First-principles data

Formula  Symmetry  Functional  Unit cell volume (hexagonal axes) [Å³]  Number of atoms in the cell  Volume per atom [Å³]
HfO4Ta  R-3m, No. 166  PBEsol  187.6  18  10.42